First-principles data

Calculations on a (001) slab of CN₂Nb₃ [Immm, no. 71] (slab thickness = 9.4 Å) with r2SCAN meta-GGA yield a vacuum work function of 3.31 eV.
With an optimally tuned hybrid (PBE-based), we obtain for Ba8Bi4O17 [Cm] a tuned percentage of short-range HF exchange of 20.4 % and a position variance ⟨r²⟩ − ⟨r⟩² of the tuning Wannier function of 1.48 Å².
With r2SCAN+rVV10, we obtain for BrCoTe [R3m, no. 160] a formation energy of -0.30 eV atom⁻¹.
Calculations on AgF₆GaTl₂ [Fm-3m, no. 225] with r2SCAN meta-GGA yield a Ga 4s electron count per atom (filled states) of 0.4, a gallium 4s band centre (filled states only, valence band top at zero) of -7.13 eV, a Ga 4p electron count per atom (filled states) of 0.6, a gallium 4p band centre (filled states only, valence band top at zero) of -5.35 eV, a F 2p electron count per atom (filled states) of 5.6 and a fluorine 2p band centre (filled states only, valence band top at zero) of -3.78 eV.
Calculations on Cs₂NaLaCl₆ (cesium sodium lanthanum chloride) [C2/m, no. 12] with r2SCAN+rVV10 yield an electron density-of-states effective mass of 34 m_0, a Nc at room temperature of 4.9e+21 per cm³, an E_CB2 − E_CB1 of 0.07 eV, a mh* of 3.1 m_0, a density-of-states mass md* for holes of 9.5 m_0 and a valence band effective density of states Nv at room temperature of 7.3e+20 per cm³.
With r2SCAN+D3(BJ), we obtain for a nanosheet of Ga₃InSe₂Te₂ [Cm, no. 8] (2L) a cleavage energy of 0.25 J m-2.
With r2SCAN with spin-orbit coupling, self-consistent, we obtain for Mn7Ir4Ga [I-4m2] a magnetic anisotropy constant K (r²SCAN, self-consistent) of 5.56 MJ/m³ and a magnetocrystalline anisotropy energy per magnetic site in r2SCAN with self-consistent spin-orbit coupling of 0.827 meV.
With r2SCAN meta-GGA, we obtain for IrLi₄O₆Pd [C2, no. 5] a magnetization of 0.11 T.
With r2SCAN meta-GGA, we obtain for CsF₈P₂Rb [C2, no. 5] a min. optical phonon freq. at Γ (imag. as negative) of 38.26 cm-1, a direction-averaged optical dielectric constant of 2.042 and a directionally averaged long-wavelength refractive index of 1.429.
Calculations on Ra2BiCmO6 [C2/m] with r2SCAN meta-GGA yield a per-atom curium 5f orbital population (occupied states) of 7.1, an occupied Cm 5f band center relative to the VBM of -1.17 eV, an O 2p electron count per atom (filled states) of 5.1 and an oxygen 2p band centre (filled states only, valence band top at zero) of -2.71 eV.
With optB88-vdW, we obtain for C10H18Br2N4S2Sn [P-1] (remark: doubtful: the cell's symmetry or starting geometry may have kept it from a lower structure) an electron band mass of 3.64 m_0.
With r2SCAN+rVV10, we obtain for Ba3MnUS6 [R-3c] (at 300 K) a frequency below which phonons contribute 50% of κL of 35 cm-1 and a frequency below which phonons contribute 90% of κL of 108 cm-1.
Calculations on GeLaPd₂Si [I4mm, no. 107] with HSE06 hybrid DFT yield an atomic volume of 18.8 Å³ per atom.
With r2SCAN meta-GGA, we obtain for Nb₄NiSi [P4/mcc, no. 124] an ωp of 2.71 eV, a Fermi-surface rms average of vF of 2.25 ×10⁵ m/s, a ρ·λ of 16.2 ×10⁻¹⁶ Ω m², a plasma frequency along the direction where it is lowest of 2.27 eV, a max. plasma freq. of 3.43 eV and a ρλ product along the best axis of 10.6 ×10⁻¹⁶ Ω m².
Calculations on cubic Cs₂PtCl₆(100) grown on rhombohedral MgCN₂(01-12) with r2SCAN+rVV10 with HSE06 band edges yield a VBM of Cs₂PtCl₆ relative to MgCN₂ of -0.37 eV and a CBM of Cs₂PtCl₆ relative to MgCN₂ of -2.24 eV.
Calculations on CaF₉Hg₂Rb₃ [P-3m1, no. 164] with r2SCAN shifted to the HSE06 gap yield a photon energy at which the direct absorption coefficient reaches 1 μm⁻¹ of 4.16 eV, a calculated E_onset − Eg of 0.20 eV, a photon energy at which the direct absorption coefficient reaches 10 μm⁻¹ of 6.02 eV, an α_direct at λ = 589 nm of 0.00 per μm and an ideal solar cell efficiency η (thickness L = 0.5 μm, direct absorption) of 0.0 %.